Calculated properties

[DFT-r2SCAN] Mg4Te7O (space group R3): cell volume V (hexagonal axes, Z = 3) = 973.4 Å³
[DFT-r2SCAN] AuO (gold oxide) (space group P21/c): volume of the unit cell (Z = 4) = 118.2 Å³
[DFT-r2SCAN] K3NdSi2O7 (space group P63/mcm): unit cell volume = 1285 Å³, number of atoms in the cell = 78
[DFT-PBEsol] intermetallic Nb3Au2 (space group I4/mmm): unit cell volume (Z = 2) = 172.6 Å³, volume per atom = 17.26 Å³
[rev-vdW-DF2] LiGaSe2 (LGSe) (space group Ibam): conventional cell volume (16 atoms) = 354.9 Å³, volume per atom = 22.18 Å³
[DFT-r2SCAN] CuH (space group P63mc): conventional cell volume = 31.48 Å³, number of formula units Z = 2, volume per atom = 7.870 Å³
[SevenNet-0 (machine-learned potential)] Sr2Pt3O8 (space group R-3m): cell volume V (hexagonal axes) = 572.4 Å³, number of formula units Z = 3
[LAK] GaB3NPAs2 (space group Cm): unit cell volume (Z = 2) = 208.8 Å³
[DFT-r2SCAN] TaBeB4 (tantalum beryllium boride) (space group Cmmm): volume of the unit cell = 193.4 Å³, number of formula units Z = 4
[r2SCAN+rVV10] CdI2-type magnesium chloride: unit cell volume (Z = 1) = 66.23 Å³
[DFT-r2SCAN] Co2ZrSi2 (cobalt zirconium silicide) (space group I4/mmm): cell volume V = 132.8 Å³, number of formula units Z = 2
[MS2] AcAgOTe (space group P4/nmm): volume of the conventional unit cell (Z = 2) = 183.1 Å³, volume per atom = 22.89 Å³